Task: estimate the r2SCAN with HSE06 band edges result for Al on Ti's site in Bi2Ti2O7 (C2/m) (in the growth that favours it most) (remark: further charges may be stable).
Answer: defect formation energy at the valence band maximum (q = -1) 1.84 eV

Q: What does r2SCAN give for Au4GaBi (C2/m, monoclinic)?
A: The bare plasma frequency ω_pl is 4.00 eV, the root-mean-square Fermi velocity is 6.52 ×10⁵ m/s, the λ × ρ_0 is 21.5 ×10⁻¹⁶ Ω m², the lowest Drude plasma frequency is 3.42 eV, the Drude plasma energy (maximum over directions) is 4.61 eV and the ρ × λ (best axis) is 16.9 ×10⁻¹⁶ Ω m².